Calculated properties

We ran HSE06 on Mg2ZnO3 (P21/m) and found that its unit cell volume is 113.2 Å³, its number of atoms in the cell is 12 and its volume per atom is 9.436 Å³. When ZrAl2Pb (Pmm2) is calculated with PBE, the unit cell volume is 85.47 Å³ and the number of formula units Z is 1. When Sc2PO (R-3m) is calculated with HSE06, the unit cell volume (hexagonal axes, 12 atoms) is 174.6 Å³. When Ta3Cu5 (P4/mmm) is calculated with PBEsol, the cell volume V is 110.2 Å³, the number of atoms in the cell is 8 and the volume per atom is 13.78 Å³. We ran SOGGA on BaMg2AgSi (I4mm) and found that its unit-cell volume (10 atoms) is 241.9 Å³. When Rb2I2BrCl (Cm) is calculated with PBEsol, the unit cell volume is 504.6 Å³ and the number of formula units Z is 2. We ran N12 on Mg6STe3Se2 (C2/m) and found that its unit cell volume is 532.2 Å³, its number of atoms in the cell is 24 and its volume per atom is 22.18 Å³. When Ba2SrCaTe4 (P2/m) is calculated with r²SCAN+rVV10, the volume of the conventional unit cell is 309.5 Å³, the number of atoms in the cell is 8 and the volume per atom is 38.69 Å³. When ordered Ba0.5Sr0.5Si2 (F-43m) is calculated with MACE-MPA-0 (machine-learned potential), the volume of the conventional unit cell (24 atoms) is 559.2 Å³. We ran HSE06 on lithium hexafluorobismuthate (P312) and found that its volume of the conventional unit cell (Z = 1) is 108.4 Å³. We ran MACE-MPA-0 (machine-learned potential) on RhCdIn (Imma) and found that its unit-cell volume (Z = 4) is 260.8 Å³ and its volume per atom is 21.73 Å³. When weberite-type Y3TaO7 (C222_1) is calculated with r²SCAN, the volume of the unit cell is 585.6 Å³, the number of atoms in the cell is 44 and the volume per atom is 13.31 Å³.